Computed values

Sc3Pd12Bi (space group P4/mmm, No. 123) by r²SCAN -> Sc 3d electron count per atom (filled states) 1.7, scandium 3d band centre (filled states only, Fermi level at zero) -2.60 eV, Pd 4d electron count per atom (filled states) 9.3, palladium 4d band centre (filled states only, Fermi level at zero) -2.74 eV, Bi 6s electron count per atom (filled states) 1.7, bismuth 6s band centre (filled states only, Fermi level at zero) -11.32 eV
BaNiRhZn (space group R3m, No. 160) by r²SCAN -> Zn 3d electron count per atom (filled states) 10, zinc 3d band centre (filled states only, Fermi level at zero) -7.24 eV